Crystal  Symmetry  Functional  Result
BaMn2O3  Immm, #71  r2SCAN+U  r.m.s. amplitude of vibration of barium parallel to the a axis at 298 K 0.083 Å; RMS atomic displacement (Ba, b axis, 298 K) 0.094 Å; square root of the c-axis mean-square displacement (MSD) of Ba at 298 K 0.087 Å; r.m.s. amplitude of vibration of manganese parallel to the a axis at 298 K 0.087 Å; RMS atomic displacement (Mn, b axis, 298 K) 0.078 Å; square root of the c-axis mean-square displacement (MSD) of Mn at 298 K 0.073 Å
BiGaO3  Pmc21  r2SCAN  r.m.s. amplitude of vibration of bismuth parallel to the a axis at 298 K 0.090 Å; RMS atomic displacement (Bi, b axis, 298 K) 0.087 Å; square root of the c-axis mean-square displacement (MSD) of Bi at 298 K 0.070 Å; r.m.s. amplitude of vibration of gallium parallel to the a axis at 298 K 0.063 Å; RMS atomic displacement (Ga, b axis, 298 K) 0.066 Å; square root of the c-axis mean-square displacement (MSD) of Ga at 298 K 0.077 Å
Ca3MoO6  P21/c  r2SCAN  r.m.s. amplitude of vibration of calcium parallel to the a axis at 298 K 0.089 Å; RMS atomic displacement (Ca, b axis, 298 K) 0.080 Å; square root of the c-axis mean-square displacement (MSD) of Ca at 298 K 0.096 Å; r.m.s. amplitude of vibration of molybdenum parallel to the a axis at 298 K 0.063 Å; RMS atomic displacement (Mo, b axis, 298 K) 0.061 Å; square root of the c-axis mean-square displacement (MSD) of Mo at 298 K 0.063 Å
AgAuAl2O4  P-6m2, #187  r2SCAN  square root of the c-axis mean-square displacement (MSD) of O at 298 K 0.064 Å; O RMS displacement ⊥ c at 298 K 0.066 Å
LiAsF6·3H2O  P63mc, #186  r2SCAN+rVV10  square root of the c-axis mean-square displacement (MSD) of Li at 298 K 0.129 Å; Li RMS displacement ⊥ c at 298 K 0.154 Å; square root of the c-axis mean-square displacement (MSD) of H at 298 K 0.247 Å; H RMS displacement ⊥ c at 298 K 0.297 Å; square root of the c-axis mean-square displacement (MSD) of As at 298 K 0.181 Å; As RMS displacement ⊥ c at 298 K 0.113 Å
LaCuSeS  P21/c, #14  r2SCAN  r.m.s. amplitude of vibration of selenium parallel to the a axis at 298 K 0.097 Å; RMS atomic displacement (Se, b axis, 298 K) 0.087 Å; square root of the c-axis mean-square displacement (MSD) of Se at 298 K 0.095 Å; r.m.s. amplitude of vibration of sulfur parallel to the a axis at 298 K 0.091 Å; RMS atomic displacement (S, b axis, 298 K) 0.085 Å; square root of the c-axis mean-square displacement (MSD) of S at 298 K 0.088 Å
SnP3  R-3m, #166  r2SCAN  square root of the c-axis mean-square displacement (MSD) of Sn at 298 K 0.100 Å; Sn RMS displacement ⊥ c at 298 K 0.091 Å; square root of the c-axis mean-square displacement (MSD) of P at 298 K 0.108 Å; P RMS displacement ⊥ c at 298 K 0.088 Å
MgPdTeO6  P-31c, #163  r2SCAN  square root of the c-axis mean-square displacement (MSD) of O at 298 K 0.077 Å; O RMS displacement ⊥ c at 298 K 0.071 Å